According to r2SCAN meta-GGA, CrIrO4 in Cmmm (remark: the magnetic order is undecided) has a magnetic moment of 0.23 μB/atom.